When Li4Nb4SO7 in Cm, No. 8 (+1.5% equibiaxial strain in (001)) is calculated with r²SCAN, the longest distance from Nb to its first shell of neighbours is 2.441 Å and the strain normal to the (001) plane is -0.568 %.